At the r²SCAN level, Zn2Co3IrS8 [R-3m] shows a cell volume (hexagonal axes, Z = 3) of 682.9 Å³ and a volume per atom of 16.26 Å³.